C₁₅H₁₇ClO (space group P2₁, No. 4) | r²SCAN+rVV10 | enthalpy of formation -0.12 eV/atom
Ba₂AgO₃ (space group Immm, No. 71) | r2SCAN | enthalpy of formation -2.04 eV/atom
NiPdO₃ (space group P2₁/c, No. 14) | r²SCAN+U | enthalpy of formation -0.83 eV/atom
CaMg₂Hf₉N₃ (space group P3̄m1, No. 164) | MACE-MPA-0 (machine-learned potential) | enthalpy of formation -0.60 eV/atom
NiCu₂Zn₃ (space group P3̄m1, No. 164) | r2SCAN | enthalpy of formation -0.15 eV/atom
Ba₂AgP (space group R3m, No. 160) | r2SCAN | enthalpy of formation -0.78 eV/atom
ZnRh₂SiS₆ (space group Imm2, No. 44) | r²SCAN+rVV10 | enthalpy of formation -0.75 eV/atom
Cu₂AlBS₄ (space group I4̄, No. 82) | r²SCAN+rVV10 | enthalpy of formation -0.71 eV/atom
ScRuPdZn (space group Pmmm, No. 47) | r2SCAN | enthalpy of formation -0.60 eV/atom
MgHgBr2 (space group R-3m) | r²SCAN+rVV10 | enthalpy of formation -1.18 eV/atom
AgBiIn₄Se₈ (space group R3m, No. 160) | r²SCAN+rVV10 | enthalpy of formation -0.56 eV/atom
Mg₂Hg₂ZnTe₅ (space group R3m, No. 160), R3m configuration, 12% heteroatomic pairs | PBEsol | enthalpy of formation -0.44 eV/atom
Ti₃Se (space group Cmcm, No. 63) | r2SCAN | enthalpy of formation -0.71 eV/atom
C₄H₈N₆O₂ (space group P2₁/c, No. 14) | r²SCAN+rVV10 | enthalpy of formation -0.42 eV/atom
Ag₂GeS₃ (space group Cmc2₁, No. 36) | r²SCAN+rVV10 | enthalpy of formation -0.28 eV/atom; vs expt.: formation enthalpy -198 kJ/mol (298 K, EMF)
B19′ NiTi | PBEsol (remark: doubtful: it relaxed to a cell whose proportions differ from the given one's by over 8%) | enthalpy of formation -0.42 eV/atom; vs expt.: NiTi (phase not stated): formation enthalpy -15.9 kcal/mol, or -0.345 eV/atom (298 K)
ZrTi2Sb (space group P42/mmc), no spin | r2SCAN | enthalpy of formation -0.39 eV/atom
Ti2FeIr2PdZn2 (space group P-4m2) | HSE06 | enthalpy of formation -0.57 eV/atom
CsAuZnSe2 (space group Cmme) | HSE06 | enthalpy of formation -0.87 eV/atom
SiO2 (space group C2/m), no spin | r2SCAN | enthalpy of formation -2.98 eV/atom; vs expt.: SiO2 (alpha, P3121): formation enthalpy -910.94 kJ/mol (298 K)
Y₂ZnMg (space group P4/mmm, No. 123) | PBEsol | enthalpy of formation -0.23 eV/atom
HgZnPb₂Bi₄ (space group I4̄, No. 82) | PBEsol+D3(BJ) (remark: doubtful: it includes the strain energy of another functional's geometry) | enthalpy of formation 0.32 eV/atom
Sr₄AuCu₃ (space group Pmm2, No. 25) | LDA | enthalpy of formation -0.15 eV/atom
BaGe₃ (space group P6₃/mmc, No. 194) | r2SCAN | enthalpy of formation -0.39 eV/atom